First-principles data

- Ga2AlP2As (space group P-3m1): MACE-MPA-0 (machine-learned potential) unit cell volume (Z = 1) 103.9 Å³, volume per atom 17.32 Å³
- Ca5Sn2As6 (space group Pbam): r²SCAN+rVV10 unit cell volume 660.9 Å³, number of atoms in the cell 26
- orthorhombic Mg2SrZn6 (space group Immm): r²SCAN cell volume V (Z = 2) 366.3 Å³
- tetragonal O4SiZr (space group I41/amd): r²SCAN cell volume V (Z = 4) 262.8 Å³, volume per atom 10.95 Å³
- tetragonal Ru5Si3 (space group P4/mmm): r²SCAN unit cell volume (8 atoms) 101.8 Å³
- monoclinic AgCu7O4 (space group P2/m): WC unit cell volume 158.2 Å³, number of formula units Z 1
- Au3AlO4 (space group Cccm): r²SCAN conventional cell volume 470.4 Å³, number of atoms in the cell 32
- CaLaNi4Ge4 (space group P4/mmm): HSEsol conventional cell volume (Z = 1) 163.9 Å³, volume per atom 16.39 Å³
- hexagonal RuY (space group P63/mmc): r²SCAN unit cell volume (Z = 2) 91.94 Å³, volume per atom 22.99 Å³
- orthorhombic MgSc3Si (space group Cmce): r²SCAN unit cell volume 891.6 Å³, number of formula units Z 8, volume per atom 22.29 Å³
- cubic Co3Ir (space group Pm-3m): r²SCAN (remark: doubtful) cell volume V (Z = 1) 48.26 Å³
- orthorhombic F12Fe2Li3Mn (space group P21212): r²SCAN+U unit cell volume (Z = 2) 387.0 Å³